DFT results

Formula & Space group & Case & Theory & net magnetic moment μ [μB per atom] \\
\hline
Y2TeSe & R3m & - & r2SCAN+rVV10 & 0.00 \\
CuNi & P-3m1 & 2 + 2 superlattice & SOGGA & 0.19 \\
trigonal ordered In$_{0.5}$Al$_{0.5}$N & No. 156 & - & r²SCAN & 0.00 \\
CaGd2NiO5 & Immm & - & GGA-PBEsol & 1.68 \\